LiBe2GaS4 in No. 7 was studied in DFT (PBE), where its atomic volume equals 17.1 Å³ per atom.